When rhombohedral Ti4CN3 (space group R-3m) is calculated with r²SCAN, the r.m.s. velocity on the Fermi surface is 6.29 10⁵ m/s, the ωp,a is 6.44 eV, the ωp,b is 6.44 eV, the plasma energy along the c direction is 5.52 eV and the intermediate-to-minimum plasma frequency ratio is 1.2.

When Ga incorporated on the Ge sublattice (Ga_Ge) in monoclinic Al2Ge2O7 (space group C2/c) is calculated with r2SCAN with HSE06 band edges, the number of unpaired electrons in the +1 charge state is 0.00, the number of unpaired electrons in the 0 charge state is 1 and the number of unpaired electrons in the -1 charge state is 0.00.

We ran HSE06 + SOC on an In0.625Al0.0625Ga0.3125As/InAlAs (56.25% In) heterostructure on InP(001) and found that its conduction band offset ΔEc (positive if lower in In0.625Al0.0625Ga0.3125As) is 0.444 eV, its valence band offset ΔEv (positive if lower in In0.5625Al0.4375As) is 0.220 eV, its computed bandgap of In0.625Al0.0625Ga0.3125As is 0.630 eV and its computed bandgap of In0.5625Al0.4375As is 1.29 eV.

We ran r2SCAN+rVV10 on monoclinic K2CaThSe4 (space group P2/m) (temp. 300 K) and found that its lattice thermal conductivity (kL) is 2.7 W/(m·K), its monoisotopic lattice thermal conductivity is 2.7 W/(m·K), its lattice thermal conductivity at a grain size of 100 nm is 2.0 W/(m·K), its lattice thermal diffusivity is 2.0 mm²/s, its ρc_v is 1.32 MJ/(m³ K) and its heat-capacity-weighted mean anharmonic linewidth relative to frequency (%) is 1.4.

We ran r2SCAN+rVV10 on orthorhombic Nb5MoTe4(010) (space group Cmmm) and found that its workfunction is 3.95 eV.

We ran r2SCAN+rVV10 on Zn incorporated on the Li sublattice (Zn_Li) (next to 1 As, 3 Li and 2 Sb) in orthorhombic Cs2Li4AsSb (space group Pmm2) (1 of 16 replaced) and found that its total spin moment ms of the cell is 1 μB and its maximum atom-resolved spin moment is 0.151 μB.

We ran r²SCAN on hexagonal NiWN2 (space group P6_3/mmc) and found that its mass per unit volume is 11.79 g/cm3 and its atomisation energy per atom is 5.87 eV/atom.

We ran r2SCAN+rVV10 on a-(ZrO2)0.788(Ta2O5)0.212 (remark: a learned potential made the glass) and found that its glass-limit thermal conductivity at 300 K from Cahill's formula is 0.97 W/(m·K), its Cahill–Pohl κ_min in the high-temperature limit is 1.1 W/(m·K), its longitudinal acoustic velocity is 5.20 km/s and its shear-wave velocity VS is 2.73 km/s.

When tetragonal Li9Ag3As4 (space group I-42m) is calculated with r2SCAN+rVV10, the cell volume per atom is 15.0 Å3/atom.

When trigonal Bi2Te2BrCl (space group P3m1) is calculated with r2SCAN shifted to the HSE06 gap + SOC, the ordinary refractive index at 589 nm is 3.72 and the refractive index along the c axis at 589 nm is 3.34.

We ran r2SCAN + SOC on monoclinic CaCuScTe3 (space group P2_1/m) (remark: The undoped crystal's own electrons and holes change the coefficient by 10 μV/K or more up to 10¹⁹ per cm³ at 600 K and up to 10²⁰ at 900 K, and the second set's often at heavier doping and lower temperature too. Those values, of which some even have their sign reversed, hang on the gap, and on giving electrons and holes the same relaxation time. r2SCAN usually makes a gap too narrow. HSE06 gives these bands a gap of 0.70 eV) and found that its electrical conductivity per relaxation time σ/τ of the undoped material in its most conductive direction at 300 K is 0.020 ×10¹⁸ per Ω m s, its electrical conductivity per relaxation time σ/τ of the undoped material in its most conductive direction at 600 K is 0.67 ×10¹⁸ per Ω m s, its electrical conductivity per relaxation time σ/τ of the undoped material in its most conductive direction at 900 K is 2.7 ×10¹⁸ per Ω m s, its undoped electrical conductivity normalised by relaxation time τ (second principal axis, 300 K) is 0.0098 ×10¹⁸ per Ω m s, its undoped electrical conductivity normalised by relaxation time τ (second principal axis, 600 K) is 0.34 ×10¹⁸ per Ω m s and its undoped electrical conductivity normalised by relaxation time τ (second principal axis, 900 K) is 1.3 ×10¹⁸ per Ω m s.

We ran r2SCAN+rVV10 on monoclinic Cs3Ce2PuSe6 (space group C2/m) and found that its E_hull is 1 meV per atom, its atomisation energy per atom is 4.54 eV/atom and its mass per unit volume is 5.60 g/cm3.

When trigonal Tl2SnSb3O12 (space group P312) is calculated with r2SCAN+rVV10, from the Fermi surface, the average plasma frequency ωp is 2.54 eV.

We ran r2SCAN+U on monoclinic MnNbO4 (space group C2/m) (remark: without LO-TO splitting) and found that its highest phonon wavenumber at q = 0 (without LO–TO splitting) is 899 cm⁻¹.

When cubic ScMgIr2 (space group Fm-3m) is calculated with r²SCAN, the real part of the dielectric function at 633 nm is -7.6 and the imaginary permittivity ε″ at 633 nm is 15.

When rhombohedral TiRhIr2Al4 (space group R-3m) is calculated with r²SCAN, the Vzz at the Ti nucleus is -0.67 ×10²¹ V/m², the electric field gradient asymmetry η at the titanium nucleus is 0.67, the modulus of the titanium nuclear quadrupole coupling e²Qq/h is 4.01 MHz, the highest pure quadrupole resonance frequency of titanium is 0.818 MHz, the Vzz at the Rh nucleus is 4.02 ×10²¹ V/m² and the electric field gradient asymmetry η at the rhodium nucleus is 0.22.

When tetragonal Sc5Mg4 (space group I4/mmm) is calculated with PBEsol, the E_form is 0.01 eV/atom.

We ran r2SCAN+DMFT at 600 K with U = 8.1 eV on monoclinic Li2AgF4 (space group C2/c) (u: 8.1, double counting: following, bands: r2scan, kelvin: 600) and found that its minimum of the magnetic-ion character at the VBM and at the CBM (DMFT, 0 if gapless or if the gap is set by a wide band) is 55 %.

We ran r²SCAN on orthorhombic Ca7Pt2Au2 (space group Imm2) and found that its cell volume per atom is 27.1 Å3/atom.

We ran r²SCAN on CaFe4Ge6 (space group I-42m) and found that its resistivity–mean free path product along the worst axis is 115 ×10⁻¹⁶ Ω m².

We ran HSE06 on MgPt3O6 (space group Cmmm) and found that its magnetic moment per atom is 0.00 μB/atom.

When 1T-VSe2 (space group P-3m1) is calculated with r2SCAN+rVV10, the E_form is -0.85 eV/atom.

When hole carriers in rhombohedral Bi4Te3S3 (space group R3m) is calculated with HSE06 + SOC, the thermoelectric power (TEP) at 900 K with doping of 1e+20 per cubic centimetre is 117 μV K⁻¹ and the thermoelectric power (TEP) at 900 K with doping of 1e+21 per cubic centimetre is 116 μV K⁻¹.

When rhombohedral K3Tm3ZrS8 (space group R-3m) is calculated with r2SCAN+rVV10, the 3p-projected electron count per K site in the occupied bands is 6.0, the centroid of the occupied K 3p PDOS (E_VBM = 0) is -12.86 eV, the 5d-projected electron count per Tm site in the occupied bands is 1.8, the 4d-projected electron count per Zr site in the occupied bands is 2.5, the 3p-projected electron count per S site in the occupied bands is 4.9 and the centroid of the occupied S 3p PDOS (E_VBM = 0) is -1.71 eV.